DFT results

## Rh3MgIn2 in P-3m1
PBEsol+DMFT results
coefficient of the T-linear term in the electronic heat capacity: 3.900 mJ/(mol K²)

## intermetallic RuRh₈, (100) film, ~8 Å slab cut parallel to {110} of the cubic parent structure, with Au occupying the outermost Rh sites
PBEsol+DMFT results
coefficient of the T-linear term in the electronic heat capacity: 37.881 mJ/(mol K²)

## TaNbMoAu in F-43m
PBEsol+DMFT results
coefficient of the T-linear term in the electronic heat capacity: 8.304 mJ/(mol K²)

## WNbAs₂P₂ in Cm
PBEsol+DMFT results
coefficient of the T-linear term in the electronic heat capacity: 6.270 mJ/(mol K²)

## intermetallic Pd₃Sn in Fm3̄m
PBEsol+DMFT results
coefficient of the T-linear term in the electronic heat capacity: 3.508 mJ/(mol K²)

## CaRh2GaSi in I4mm, at 5 GPa
PBEsol+DMFT results
coefficient of the T-linear term in the electronic heat capacity: 4.560 mJ/(mol K²)

## silver copper aluminum selenide Ag₂CuAlSe₄ in I4̄, uniaxial strain ∥ [001]: +1.2%
PBEsol+DMFT results
coefficient of the T-linear term in the electronic heat capacity: 18.152 mJ/(mol K²)

## La2FeAlC in P4/mmm
PBEsol+DMFT results
coefficient of the T-linear term in the electronic heat capacity: 15.835 mJ/(mol K²)